Simulation summary

Zr2Rh in #139 by DFT-PBEsol => cell volume 112.1 Å³, number of atoms in the cell 6, volume per atom 18.68 Å³
β-ZrSi in Cmcm by hybrid DFT (HSE06) => cell volume 139.5 Å³, number of formula units Z 4
chromous oxide in #84 by r2SCAN+U => cell volume 175.8 Å³, number of atoms in the cell 16
NdTb3S6 in #11 by DFT (r2SCAN) => cell volume 479.2 Å³, number of atoms in the cell 20, volume per atom 23.96 Å³
Sc4SnN2S in P-6m2 by hybrid DFT (HSE06) => cell volume 124.2 Å³, number of atoms in the cell 8
Ga4AlP4Sb in Cm by DFT-PBEsol => cell volume 433.0 Å³, number of formula units Z 2
LaCuSb2 in #129 by DFT-PBEsol => cell volume (Z = 2) 192.1 Å³
W2CrO9 in #65 by PET-MAD-S 1.6 (machine-learned potential) => cell volume 340.4 Å³, number of formula units Z 2
NbAu in #51 by DFT (LDA) => cell volume (4 atoms) 66.32 Å³
NaAlSiTeSe3 in #1 by r2SCAN+rVV10 => cell volume 195.7 Å³, number of atoms in the cell 7, volume per atom 27.95 Å³
Au2AgPd3In2 in C222 by DFT-PBEsol => cell volume 266.1 Å³, number of atoms in the cell 16
B2 ZrRu in Pm-3m by DFT (r2SCAN) => cell volume (Z = 1) 34.62 Å³
LaAl2Ga2 in P-3m1 by SevenNet-l3i5 (machine-learned potential) => cell volume 116.0 Å³, number of formula units Z 1
boron monoarsenide in #194 by GFN1-xTB (tight binding) (remark: doubtful: it relaxed to a cell whose proportions differ from the given one's by over 8%) => cell volume 46.07 Å³, number of formula units Z 2
CrAs2Se6 in R3 by r2SCAN+rVV10 => cell volume (hexagonal axes, 27 atoms) 691.3 Å³
CoAu2InSb in P3m1 by DFT-PBE => cell volume (Z = 1) 107.5 Å³
SrCdSn2O6 in #2 by hybrid DFT (HSE06) => cell volume 276.4 Å³, number of formula units Z 2
LuNi2In4 in #62 by DFT-PBE => cell volume (28 atoms) 553.8 Å³
BeHg4STe4 in Imm2 by PET-MAD-S 1.6 (machine-learned potential) => cell volume 610.0 Å³, number of atoms in the cell 20, volume per atom 30.50 Å³
SrNi2Ge2 in #139 by DFT (r2SCAN) => cell volume (10 atoms) 178.1 Å³
Gd6CoTe2 in #189 by DFT (r2SCAN) => cell volume 247.1 Å³, number of formula units Z 1
PbZn3Se4 in P-43m by optB88-vdW => cell volume (Z = 1) 221.8 Å³
WMoS4 in P-6m2 by GFN1-xTB (tight binding) (remark: doubtful: it relaxed to a cell whose proportions differ from the given one's by over 8%) => cell volume 103.8 Å³, number of formula units Z 1, volume per atom 17.31 Å³
Y6In3O2 in #139 by DFT (r2SCAN) => cell volume (Z = 2) 541.5 Å³